First-principles data

Formula & Space group & Case & Functional & r2SCAN phonon-limited temperature coefficient of resistivity α at 300 K with any correction for spin-orbit coupling [% per K] \\
\hline
rhombohedral Mg$_{2}$Ti$_{3}$WN$_{6}$ & R3m & spin-orbit: if heavy & Ziman's formula (on r2SCAN's electron-phonon coupling, with PBEsol's spin-orbit correction) & 0.437 \\